Calculated properties

When FeRh3Al2 (space group P4/mmm, #123) is calculated with SevenNet-l3i5 (machine-learned potential), the bulk modulus is 128 GPa.
When CdI2-type hafnium(IV) sulfide (shear strain of +4.5% between the [1-100] and [11-20] directions) is calculated with r2SCAN+D3(BJ), the strain energy is 8.787 meV atom⁻¹ and the stress in shear is 2.795 GPa.
We ran DFT-PBEsol on Li2EuGeS4 (space group I-42m, #121) (remark: in its own antiferromagnetic order) and found that its net magnetization is 0.00 μB/atom.
When ScGaO3 (space group R-3, #148) is calculated with G0W0+BSE, the binding energy E_bind of the lowest momentum-direct exciton is 0.837 eV, the lowest bright exciton energy is 6.068 eV and the refractive index at 589 nm including excitonic effects is 2.023.
We ran DFT (r2SCAN) on beta′-Mg9Si5 (T/K = 300) and found that its phonon thermal conductivity is 2.5 W m-1 K-1, its isotopically pure lattice thermal conductivity is 2.6 W m-1 K-1, its phonon thermal conductivity κph in grains of size 100 nm is 2.0 W m-1 K-1, its thermal diffusivity α (lattice only) is 1.3 mm²/s, its heat capacity at constant volume (Cv) is 1.94 MJ/(m³ K) and its heat-capacity-weighted anharmonic phonon linewidth as a percentage of frequency is 2.9.
When K2CuP (space group Cmcm) is calculated with DFT (r2SCAN), the atomic volume is 26.0 Å³ per atom.
When NaSr3RuO6 (space group R-3c, #167) is calculated with DFT (r2SCAN), the net magnetization is 0.00 μB/atom.
When La3IrBiO (space group P2_1/m, #11) is calculated with r2SCAN+rVV10 (remark: metallic, and in good metals electrons carry most of the heat), the ratio of bulk modulus to shear modulus is 2.12, the longitudinal elastic wave velocity (vl) is 3.37 km/s, the vt is 1.81 km/s, the Debye velocity is 2.02 km/s, the θD is 195 K and the amorphous limit of the lattice thermal conductivity is 0.41 W m-1 K-1.
We ran r2SCAN+U on Sr3CrO5 (space group I4/mcm, #140) and found that its E_above_hull is 30 meV atom⁻¹ and its crystal density is 4.93 g/cm^3.
When a copper interstitial (Cu_{i}) in Hf3Ge (space group P4_2/n, #86) is calculated with DFT (r2SCAN), the binding energy Eb of one inserted Cu atom is -1.04 eV, the lattice volume expansion due to a single copper interstitial is 14.2 Å^3 and the ΔM_tot of the cell on adding one Cu atom is 0.00 Bohr magnetons.
When HfZrBiP (space group P-6m2, #187) is calculated with DFT (r2SCAN), the average Bader volume of Hf is 14.8 Å^3, the average Bader volume of Zr is 15.1 Å^3, the average Bader volume of Bi is 32.8 Å^3 and the average Bader volume of P is 23.9 Å^3.
When In4AlN2As3 (space group R3m, #160) is calculated with SevenNet-l3i5 (machine-learned potential), the atomic volume is 22.4 Å³ per atom.
We ran HSE06+SOC on wurtzite indium monoantimonide (space group P6_3mc, #186) and found that its undoped electrical conductivity over relaxation time at 300 K is 0.047 ×10¹⁸ per Ω m s, its undoped electrical conductivity over relaxation time at 600 K is 0.38 ×10¹⁸ per Ω m s and its undoped electrical conductivity over relaxation time at 900 K is 0.96 ×10¹⁸ per Ω m s.
We ran DFT (r2SCAN) on the W3Pd/a-ZrO2 interface (remark: a learned potential made the glass) and found that its vacuum WF of the gate electrode with the dielectric removed is 4.37 eV and its W_sep (unrelaxed) is 2.42 J m-2.
We ran DFT (r2SCAN) on CoNiSi (space group Pnma, #62) and found that its ΔEf is -0.35 eV/atom.
When SrCo5As3 (space group Cmcm, #63) is calculated with DFT (r2SCAN), the Vzz(Sr) is 1.26 ×10²¹ V/m², the EFG asymmetry parameter η at the Sr site is 0.22, the abs(CQ) for Sr is 9.32 MHz and the position of the highest-frequency peak in the strontium NQR spectrum is 1.55 MHz.